Calculated properties

At the r²SCAN level, Al$_{9}$Ni$_{2}$Sr in #191 shows an energy above the convex hull of 0.0 meV atom⁻¹, an atomization energy per atom of 4.00 eV per atom, an electronic density of states at the Fermi level N(E$_{F}$) of 0.30 per eV per atom, an unenhanced Sommerfeld coefficient γ of 8.5 mJ/(mol K²) and a D$_{calc}$ of 3.54 g/cm3.